Simulation summary

[the study of doping limits (r²SCAN, against HSE06's band edges)] CaO5Sr4 (space group No. 87): n-type doping limit (E_CBM − E_F) = -0.05 eV, p-type pinning level E_pin − E_VBM = 0.26 eV
[the study of doping limits (r²SCAN, against HSE06's band edges)] rubidium carbonate (Rb2CO3) (space group No. 14): n-type doping limit (E_CBM − E_F) = 0.51 eV
[the study of doping limits (r²SCAN, against HSE06's band edges)] BiO4Y (space group No. 13): n-type doping limit (E_CBM − E_F) = -0.26 eV, p-type pinning level E_pin − E_VBM = 1.22 eV
[the study of doping limits (r²SCAN+rVV10, against HSE06's band edges)] Ge2Li4Se6TeZn (space group No. 9): n-type doping limit (E_CBM − E_F) = 1.09 eV
[the study of doping limits (r²SCAN, against HSE06's band edges)] Ba9Zr8TeO27 (space group Cm): n-type doping limit (E_CBM − E_F) = 1.49 eV
[the study of doping limits (r²SCAN+rVV10, against HSE06's band edges)] sulvanite-type copper vanadium telluride: n-type doping limit (E_CBM − E_F) = -0.14 eV, p-type pinning level E_pin − E_VBM = -0.20 eV
[the study of doping limits (r²SCAN+rVV10, against HSE06's band edges)] Ag2SnTe4Zn (space group No. 82): n-type doping limit (E_CBM − E_F) = 0.28 eV, p-type pinning level E_pin − E_VBM = -0.04 eV, lesser of the p-type doping limit above E_V and the n-type doping limit below E_C = -0.04 eV
[the study of doping limits (r²SCAN, against HSE06's band edges)] SSc4Se5 (space group No. 12): n-type doping limit (E_CBM − E_F) = -0.88 eV, p-type pinning level E_pin − E_VBM = 0.24 eV